At the DFT (r2SCAN) level, La2OSeF2 in P63/m shows a bulk modulus K of 81 GPa.
According to DFT (r2SCAN), Sr₂Pd₄Sb₃P in P-4m2, no. 115 has a reflectance (λ = 450 nm) of 25 %, a reflectance (λ = 550 nm) of 54 %, a reflectance (λ = 633 nm) of 64 % and a reflectance (λ = 650 nm) of 65 %.
At the r²SCAN+rVV10 level, K₃TaTe₂S₂ in Fmm2, no. 42 shows a ΔE_hull of 31 meV per atom, a cohesive energy of the solid of 3.99 eV/atom, a calculated density of 3.78 g cm⁻³ and a formation energy with SOC of -1.200 eV/atom.
According to r²SCAN+rVV10 shifted to the HSE06 gap, La₃GeS₆ in Cmc2₁, no. 36 has a refractive index extrapolated to infinite wavelength of 2.94, a high-frequency dielectric constant ε_∞ of 8.65, an index of refraction at 589 nm of 2.86, a long-wavelength Δn of 0.336, an optical birefringence at 589 nm of 0.447 and an absorption threshold for vertical transitions at α = 1 μm⁻¹ of 0.80 eV.
At the DFT (r2SCAN) level, tin dioxide (SnO₂) in Pbcn, no. 60 (evaluated at temperature T = 600 K) shows a phonon frequency at 50% of cumulative κ_lat (grain size 100 nm) of 95 cm⁻¹ and a phonon frequency at 90% of cumulative κ_lat (grain size 100 nm) of 236 cm⁻¹.
At the DFT (r2SCAN) level, Sc₇Si₃ in Pnma, no. 62 (remark: the magnetic order is undecided) shows a magnetization M of 0.0 Bohr magnetons per atom.
According to hybrid DFT (HSE06), C₁₂H₈CdN₈S₂ in P-1, no. 2 has a calculated single-layer band gap of 3.60 eV.
According to r²SCAN+SOC, electrons as charge carriers in ScSbO₄ in Cmmm, no. 65 has a thermopower S with 1e+18 carriers/cm³ at 600 K of -462 uV/K, a thermopower S with 1e+19 carriers/cm³ at 600 K of -268 uV/K and a thermopower S with 1e+20 carriers/cm³ at 600 K of -105 uV/K.
According to PET-OMat-S (machine-learned potential), V₄Ni in Fmmm, no. 69 has a largest normal-mode wavenumber at the simulation cell's Brillouin-zone center of 295.9 cm⁻¹.
According to DFT (r2SCAN), magnesium sulfate (MgSO₄) in F-43m, no. 216 has a bulk/shear modulus ratio of 4.99, a longitudinal wave velocity of 7.13 km/s, a sound velocity v_T (shear mode) of 2.83 km/s, an average elastic wave velocity v_m of 3.21 km/s, a Θ_D of 353 K and a minimum lattice thermal conductivity of 0.97 W/mK.
At the r²SCAN with HSE06 band edges level, nitrogen replacing oxygen (NO) in Pb₃ZrTi₂O₉ in Pmm2, no. 25 (1c site at fractional coordinates (0.5, 0, 0.65), growth optimized for forming this defect) shows a defect formation energy E^f for a mid-gap Fermi level of 2.54 eV.
At the DFT (r2SCAN) level, Mg₃Rh₃Ge in R-3m, no. 166 shows a reflectance (λ = 450 nm) of 57 %, a reflectance (λ = 550 nm) of 59 %, a reflectance (λ = 633 nm) of 56 % and a reflectance (λ = 650 nm) of 55 %.
According to r²SCAN+rVV10 with HSE06 band edges, a strontium vacancy (VSr) in rock-salt strontium selenide in Fm-3m, no. 225 has an ε(-/2-) − E_v of 0.98 eV and an E_c − ε(-/2-) of 2.08 eV.
At the DFT (r2SCAN) level, HfNb4Mn5 in P4/mmm shows a C11 of 437 GPa, a C12 of 110 GPa, a C13 of 110 GPa, a C33 of 431 GPa, a C44 of 72.5 GPa and a C66 of 74.7 GPa.
According to DFT-PBEsol, NbB₄ in C2/m, no. 12 (remark: doubtful: it relaxed to a cell whose proportions differ from the given one's by over 8%) has a calculated energy band gap of 0.0 eV.
According to DFT (r2SCAN), ScTaIr₂ in Pm, no. 6 has an ε_2^inter(0.5 eV) of 43, an ε_2^inter(0.75 eV) of 40, an ε_2^inter(1 eV) of 39, an ε_2^inter(1.25 eV) of 33, an ε_2^inter(1.5 eV) of 30 and an ε_2^inter(2 eV) of 22.
According to r²SCAN+D3(BJ)-ATM, an ultrathin sheet of Sn₂GeS₂Se₄ in C2/m, no. 12 (1L) has a cleavage energy E_cl of 0.2 J/m^2.
According to hybrid DFT (HSE06), silicon replacing aluminum (SiAl) in Al₂CS in P-4m2, no. 115 has an ε(+/0) − E_v of 1.15 eV and an E_c − ε(+/0) of 0.04 eV.
According to r²SCAN+rVV10, Rb₂SCl₄ in I4/mmm, no. 139 has a volume per atom of 31 Å³ per atom.
According to DFT (r2SCAN), the (001) surface of Ca8Al3 in P-1 (ending in half a plane of Ca over 3 Ca) has a vacuum work function of 2.6 eV.
According to hybrid DFT (HSE06), BaAuGa₂Al in I-4m2, no. 119 has a calculated energy band gap of 0.0 eV.
At the r²SCAN+rVV10 level, Cs(100) (Im-3m) covered by PaAs(100) (Fm-3m) shows a work of separation of 0.401 J/m^2, a shortest distance across the interface of 3.51 Å and a work function of PaAs minus that of Cs of 1.26 eV.
According to r²SCAN+rVV10, Fd-3m ZnGa2O4(100) on Ibam SiSe2(110), fit 2 has a shortest distance across the interface of 2.77 Å.
According to DFT (r2SCAN), low-temperature monoclinic barium bismuthate in P2₁/c, no. 14 has a square root of the per-axis mean-square displacement (MSD) of Ba at 298 K of 0.102 Å, a square root of the per-axis mean-square displacement (MSD) of Bi at 298 K of 0.070 Å and a square root of the per-axis mean-square displacement (MSD) of O at 298 K of 0.128 Å.
According to hybrid DFT (HSE06), tetragonal magnesium fluoride has a calculated min. direct gap of 9.54 eV. In experiments on it, the band gap is 12.0 eV.
At the r²SCAN+rVV10 level, LiGe₃N₄ in Aea2, no. 41 shows a calculated density of 4.97 g cm⁻³, an energy above the convex hull of competing phases of 34 meV per atom and a cohesive energy of the solid of 4.52 eV/atom.
At the DFT (r2SCAN) level, YCu2In5 in Immm shows an ε_2^inter(0.5 eV) of 62, an ε_2^inter(0.75 eV) of 69, an ε_2^inter(1 eV) of 63, an ε_2^inter(1.25 eV) of 54, an ε_2^inter(1.5 eV) of 40 and an ε_2^inter(2 eV) of 35.
At the r²SCAN+rVV10 level, Tl₂PbS₂ in P-3m1, no. 164 shows an interband absorption onset energy of 1.16 eV, a solar absorptance at zero transmittance of 61 %, a luminous transmittance T_lum for a 10 nm thin film of 30 %, a hyperbolic bandwidth of 0.00 eV and an average interband contribution to Im(ε) in the 800–2500 nm range of 1.3.
According to DFT (r2SCAN), Sm₂OSeF₂ in P6₃/m, no. 176 (remark: 4f levels left out) has a hydrostatic pressure coefficient of the energy gap of -7.0 meV/GPa, a calculated dE_g/d ln V of 0.65 eV, a calculated hydrostatic deformation potential of the lowest direct gap (dE/d ln V) of 0.57 eV and a bulk modulus under hydrostatic loading of 93.3 GPa.
At the DFT (r2SCAN) level, Cs₂LiLa(BO₃)₂ in Pbcm, no. 57 (evaluated at temperature T = 300 K) shows a median group velocity of heat-carrying phonons of 1.7 km/s.
At the DFT (r2SCAN) level, Th3N4 in R-3m shows a shear modulus of elasticity of 51.7 GPa, a Young's modulus (Y) of 140 GPa, a Poisson's ratio ν of 0.35, a calculated density of 10.5 g cm⁻³, a bulk modulus under hydrostatic loading of 146 GPa and a Ranganathan–Ostoja-Starzewski anisotropy index of 3.5. Experiment gives it a density of 10400 kg/m³ (hexagonal).
At the r²SCAN+rVV10 level, Cs₃InO₃ in P2₁/c, no. 14 (remark: without LO-TO splitting) shows an ω_max(Γ) of 570 cm⁻¹.